DFT results

Q: What does hybrid DFT (HSE06) give for an interstitial Ti atom (Ti_i) in amorphous LaAlO3 (averaged over sites) (remark: this method failed its lab check; a learned potential made the glass)?
A: The effective correlation energy U (charge +3) is 1.17 eV, the effective correlation energy U (charge +2) is 0.48 eV and the effective correlation energy U (charge +1) is 0.61 eV.

Q: What does hybrid DFT (HSE06) give for interstitial Ag in amorphous Si3N4 (mean over sites) (remark: this method failed its lab check in oxides; a learned potential made the glass; only 1 of 6 sites gave a value)?
A: The effective correlation energy U (charge +2) is 0.67 eV and the effective correlation energy U (charge +1) is 3.28 eV.